DFT results

HSE06 hybrid DFT run on NbIrSe4 (Cm) finished: computed layer band gap = 1.01 eV
r²SCAN+rVV10 run on Li2PuBr6 (P-31m) finished: computed layer band gap = 0.95 eV, computed layer least direct gap within one spin = 1.03 eV, computed layer band gap with spin-orbit coupling = 1.13 eV
HSE06 hybrid DFT run on AuTiF6 (P-1) finished: computed layer band gap = 3.03 eV
r²SCAN+rVV10 run on GaBi (P4/nmm) finished: computed layer band gap = 0.00 eV